Calculated properties

Formula	Space group	Functional	Result
monoclinic Na₃Ca₂AmO₆ (sodium calcium americium oxide)	No. 12	r2SCAN	field gradient Vzz (Ca) 2.42 ×10²¹ V/m²; field gradient's asymmetry (Ca) 0.12; quadrupole coupling size (Ca) 2.39 MHz; highest NQR line (Ca) 0.511 MHz
trigonal YBiMoO₆ (yttrium bismuth molybdenum oxide)	No. 163	r2SCAN	field gradient Vzz (Y) 7.30 ×10²¹ V/m²; field gradient's asymmetry (Y) 0.00; field gradient Vzz (Bi) -1.86 ×10²¹ V/m²; field gradient's asymmetry (Bi) 0.00; quadrupole coupling size (Bi) 19.0 MHz; highest NQR line (Bi) 3.17 MHz
Rb2NaPaTe4	P2/m	r2SCAN+rVV10	field gradient Vzz (Na) 0.177 ×10²¹ V/m²; field gradient's asymmetry (Na) 0.55; quadrupole coupling size (Na) 0.446 MHz; highest NQR line (Na) 0.234 MHz; field gradient Vzz (Pa) -24.2 ×10²¹ V/m²; field gradient's asymmetry (Pa) 0.61
monoclinic Ni-Rh-Pt compound Ni₂RhPt₆	No. 12	r2SCAN	field gradient Vzz (Ni) -1.82 ×10²¹ V/m²; field gradient's asymmetry (Ni) 0.60; quadrupole coupling size (Ni) 7.13 MHz; highest NQR line (Ni) 3.77 MHz; field gradient Vzz (Rh) -4.78 ×10²¹ V/m²
monoclinic K₂AcNpO₆ (potassium actinium neptunium oxide)	No. 14	r2SCAN	field gradient Vzz (Np) 2.48 ×10²¹ V/m²; field gradient's asymmetry (Np) 0.90
orthorhombic La₃RuGe₂ (lanthanum ruthenium germanide)	No. 62	r2SCAN	field gradient Vzz (Ru) 17.4 ×10²¹ V/m²; field gradient's asymmetry (Ru) 0.29; quadrupole coupling size (Ru) 193 MHz; highest NQR line (Ru) 57.0 MHz
orthorhombic pentafluorophenylsilver	No. 63	r2SCAN+rVV10	field gradient Vzz (Ag) -24.2 ×10²¹ V/m²; field gradient's asymmetry (Ag) 0.01
SrTeS3	P212121	r2SCAN+rVV10	field gradient Vzz (Sr) 4.24 ×10²¹ V/m²; field gradient's asymmetry (Sr) 0.41; quadrupole coupling size (Sr) 31.3 MHz; highest NQR line (Sr) 5.14 MHz; field gradient Vzz (Te) -28.5 ×10²¹ V/m²; field gradient's asymmetry (Te) 0.05
orthorhombic iron(II) selenate	No. 62	r2SCAN+U	field gradient Vzz (Fe) 15.5 ×10²¹ V/m²; field gradient's asymmetry (Fe) 0.55; field gradient Vzz (Se) -1.53 ×10²¹ V/m²; field gradient's asymmetry (Se) 0.15
monoclinic Ba₃SrMg₄F₁₆ (barium strontium magnesium fluoride)	No. 8	r2SCAN	field gradient Vzz (Sr) 7.56 ×10²¹ V/m²; field gradient's asymmetry (Sr) 0.51; quadrupole coupling size (Sr) 55.8 MHz; highest NQR line (Sr) 9.09 MHz
SrRu2GeN	Cmcm	r2SCAN	field gradient Vzz (Sr) 1.80 ×10²¹ V/m²; field gradient's asymmetry (Sr) 0.43; quadrupole coupling size (Sr) 13.3 MHz; highest NQR line (Sr) 2.18 MHz; field gradient Vzz (Ru) 8.73 ×10²¹ V/m²; field gradient's asymmetry (Ru) 0.87
monoclinic Mo₂La₂Si₂C	No. 12	r2SCAN	field gradient Vzz (La) -2.44 ×10²¹ V/m²; field gradient's asymmetry (La) 0.83; quadrupole coupling size (La) 12.2 MHz; highest NQR line (La) 2.41 MHz; field gradient Vzz (Mo) 8.05 ×10²¹ V/m²; field gradient's asymmetry (Mo) 0.87